We ran r²SCAN+rVV10 on C$_{16}$H$_{17}$F$_{3}$N$_{2}$O$_{2}$ (space group P$\bar{1}$) and found that its electrons per atom (filled shells, N 2p) is 3.1, its band centre from the valence band top (filled shells, N 2p) is -4.62 eV, its electrons per atom (filled shells, F 2p) is 5.1 and its band centre from the valence band top (filled shells, F 2p) is -6.53 eV.
When AlGe (space group F-43m) is calculated with r²SCAN, the density is 3.44 g/cm³, the energy above competing phases is 264 meV/atom, the cohesive energy is 3.47 eV/atom and the states at Fermi level is 0.64 per eV per atom.
When MnRu3Ge4 (space group R3) is calculated with HSE, the density of states within about 0.2 eV of the Fermi level is 0.180 states/eV per atom, the spin polarisation near the Fermi level is 2.08 % and the largest spin moment on one atom is 3.867 μB.
We ran GGA-PBEsol on In$_{2}$Ga$_{2}$AlP$_{5}$ (space group R3m) and found that its hole mass (harmonic mean over directions) is 0.213 m_e.